K2LiPaO4 (space group P2/m); r²SCAN; calculated lowest direct energy gap with spin–orbit effects 3.31 eV